Simulation summary

At the DFT-r2SCAN level, BaAu11Si (C2/m, monoclinic) shows a volume of the unit cell (Z = 2) of 507.3 Å³.
According to DFT-PBE, PbSi (I-4m2, tetragonal) has a volume of the unit cell of 98.61 Å³ and a number of atoms in the cell of 4.